Calculated properties

compound; symmetry; method; result
VAsTe4; C2/m, monoclinic; r2SCAN+rVV10; "elastic modulus c11 28.7 GPa; elastic modulus c12 19.6 GPa; elastic modulus c13 18.3 GPa; elastic modulus c22 74.4 GPa; elastic modulus c23 23.9 GPa; elastic modulus c33 102 GPa"
C2H8AgClN2O4; P2_1/c, monoclinic; r2SCAN+rVV10; "elastic modulus c11 36.8 GPa; elastic modulus c12 13.4 GPa; elastic modulus c13 15.5 GPa; elastic modulus c22 33.6 GPa; elastic modulus c23 16.5 GPa; elastic modulus c33 46.9 GPa"
Y3Rh2Au; P4/mmm, tetragonal; DFT (r2SCAN); "elastic modulus c11 148 GPa; elastic modulus c12 91.6 GPa; elastic modulus c13 82.7 GPa; elastic modulus c33 154 GPa; elastic modulus c44 33.7 GPa; elastic modulus c66 33.0 GPa"
C2H4NaO6P; P2/c, monoclinic; r2SCAN+rVV10; "elastic modulus c11 49.3 GPa; elastic modulus c12 13.0 GPa; elastic modulus c13 27.5 GPa; elastic modulus c22 34.1 GPa; elastic modulus c23 15.1 GPa; elastic modulus c33 43.8 GPa"
LaRuGa4; Pmma, orthorhombic; DFT (r2SCAN); "elastic modulus c11 143 GPa; elastic modulus c12 76.0 GPa; elastic modulus c13 61.1 GPa; elastic modulus c22 159 GPa; elastic modulus c23 65.0 GPa; elastic modulus c33 145 GPa"
HfP2Se6; R3, rhombohedral; r2SCAN+rVV10; "elastic modulus c11 58.6 GPa; elastic modulus c12 17.8 GPa; elastic modulus c13 2.1 GPa; elastic modulus c33 26.6 GPa; elastic modulus c44 7.9 GPa; elastic modulus c14 -0.4 GPa"
Ti3WGa2; P4/mmm, tetragonal; DFT (r2SCAN); "elastic modulus c11 202 GPa; elastic modulus c12 145 GPa; elastic modulus c13 107 GPa; elastic modulus c33 207 GPa; elastic modulus c44 84.1 GPa; elastic modulus c66 87.9 GPa"
La2Ru3; Cmce, orthorhombic; DFT (r2SCAN); "elastic modulus c11 162 GPa; elastic modulus c12 72.1 GPa; elastic modulus c13 93.8 GPa; elastic modulus c22 127 GPa; elastic modulus c23 82.4 GPa; elastic modulus c33 136 GPa"
Mg3In2F8; C2/m, monoclinic; r2SCAN+rVV10; elastic modulus c46 -6.5 GPa
Au2(Se6)(AsF6)2; P-1, triclinic; r2SCAN+rVV10; "elastic modulus c44 9.4 GPa; elastic modulus c55 16.9 GPa; elastic modulus c66 10.9 GPa; elastic modulus c14 3.2 GPa; elastic modulus c15 -4.5 GPa; elastic modulus c16 2.4 GPa"
Hf3RhIrCuAl3; P-6, hexagonal; DFT (r2SCAN); "elastic modulus c11 268 GPa; elastic modulus c12 101 GPa; elastic modulus c13 136 GPa; elastic modulus c33 199 GPa; elastic modulus c44 112 GPa"
NiCoF4; Cmmm, orthorhombic; r2SCAN+U; "elastic modulus c11 228 GPa; elastic modulus c12 28.8 GPa; elastic modulus c13 102 GPa; elastic modulus c22 217 GPa; elastic modulus c23 88.5 GPa; elastic modulus c33 212 GPa"
Ta2CSeS; P3m1; r2SCAN+rVV10; "elastic modulus c11 284 GPa; elastic modulus c12 59.1 GPa; elastic modulus c13 18.4 GPa; elastic modulus c33 73.8 GPa; elastic modulus c44 18.4 GPa"
Ba4Ir3Ag; Pm, monoclinic; DFT (r2SCAN); "elastic modulus c11 52.2 GPa; elastic modulus c12 37.4 GPa; elastic modulus c13 28.1 GPa; elastic modulus c22 108 GPa; elastic modulus c23 33.0 GPa; elastic modulus c33 65.6 GPa"
Hf2Pd2AlBi; I-42d, tetragonal; DFT (r2SCAN); "elastic modulus c11 189 GPa; elastic modulus c12 96.5 GPa; elastic modulus c13 93.0 GPa; elastic modulus c33 187 GPa; elastic modulus c44 67.3 GPa; elastic modulus c66 66.1 GPa"
Ca2Pt2InGa3; Cm; DFT (r2SCAN); elastic modulus c46 2.5 GPa
SrY2Ni4Ga2; C2/m; DFT (r2SCAN); "elastic modulus c44 54.4 GPa; elastic modulus c55 31.5 GPa; elastic modulus c66 26.6 GPa; elastic modulus c15 -11.2 GPa; elastic modulus c25 9.2 GPa; elastic modulus c35 12.1 GPa"
Ba(AsF6)2; P1, triclinic; r2SCAN+rVV10; "elastic modulus c44 5.2 GPa; elastic modulus c55 5.9 GPa; elastic modulus c66 9.1 GPa; elastic modulus c14 0.0 GPa; elastic modulus c15 -0.4 GPa; elastic modulus c16 0.2 GPa"
SrCa2SnSe4; P2/m, monoclinic; r2SCAN+rVV10; "elastic modulus c11 90.1 GPa; elastic modulus c12 26.8 GPa; elastic modulus c13 38.5 GPa; elastic modulus c22 91.6 GPa; elastic modulus c23 36.5 GPa; elastic modulus c33 84.3 GPa"
type-IV clathrate Si; P6/mmm, hexagonal; DFT (r2SCAN); "elastic modulus c11 146 GPa; elastic modulus c12 48.1 GPa; elastic modulus c13 46.2 GPa; elastic modulus c33 136 GPa; elastic modulus c44 51.0 GPa"
Ni5CuZn3; P-62m; DFT (r2SCAN); "elastic modulus c11 282 GPa; elastic modulus c12 150 GPa; elastic modulus c13 106 GPa; elastic modulus c33 288 GPa; elastic modulus c44 36.2 GPa"
VMn4Ga3; P4/mmm, tetragonal; DFT (r2SCAN); "elastic modulus c11 123 GPa; elastic modulus c12 97.2 GPa; elastic modulus c13 71.5 GPa; elastic modulus c33 120 GPa; elastic modulus c44 85.4 GPa; elastic modulus c66 85.3 GPa"
Sr2PdCuGa4; Amm2; DFT (r2SCAN); "elastic modulus c44 16.8 GPa; elastic modulus c55 21.9 GPa; elastic modulus c66 48.0 GPa"
PrZn2Al2; I4/mmm, tetragonal; DFT (r2SCAN); "elastic modulus c11 151 GPa; elastic modulus c12 35.8 GPa; elastic modulus c13 64.1 GPa; elastic modulus c33 130 GPa; elastic modulus c44 71.9 GPa; elastic modulus c66 60.7 GPa"